First-principles data

At the r2SCAN level, B<sub>4</sub>TiV<sub>2</sub> (Immm) shows a volume of the conventional unit cell (14 atoms) of 122.8 Å³ and a volume per atom of 8.770 Å³. At the SevenNet-0 (machine-learned potential) level, Ag<sub>4</sub>Cu<sub>3</sub>Ni (C2/m) shows a volume of the conventional unit cell of 240.1 Å³ and a number of atoms in the cell of 16. According to HSE06, TaSiAs (P3112) has a volume of the conventional unit cell (9 atoms) of 138.5 Å³ and a volume per atom of 15.39 Å³. At the PBE+rVV10L level, brucite MgH2O2 (P-3m1) shows a volume of the conventional unit cell (5 atoms) of 40.43 Å³. At the r2SCAN level, BaO<sub>3</sub>Ta (Pm-3m) shows a volume of the conventional unit cell (Z = 1) of 68.50 Å³. At the r2SCAN level, CRu<sub>3</sub>Ta (Pm-3m) shows a volume of the conventional unit cell (5 atoms) of 65.25 Å³. At the PBEsol level, CuGaTi<sub>2</sub> (I4/mmm) shows a volume of the conventional unit cell (Z = 2) of 115.5 Å³. According to HSE12s, YAgAl (P-6m2) has a volume of the conventional unit cell of 131.2 Å³ and a number of formula units Z of 2. According to r2SCAN, CdPb2Sn3Te5Se (Cm) has a volume of the conventional unit cell of 773.3 Å³, a number of atoms in the cell of 24 and a volume per atom of 32.22 Å³. At the r2SCAN level, Al<sub>2</sub>CaO<sub>6</sub>Si (P2<sub>1</sub>/c) shows a volume of the conventional unit cell (40 atoms) of 421.6 Å³. According to HISS, As<sub>3</sub>CuPb<sub>2</sub> (Cc) has a volume of the conventional unit cell (Z = 4) of 643.9 Å³ and a volume per atom of 26.83 Å³. According to HSE06+D3, Mg<sub>2</sub>P<sub>2</sub>Se<sub>6</sub> (P-31c) has a volume of the conventional unit cell of 450.0 Å³ and a number of formula units Z of 2.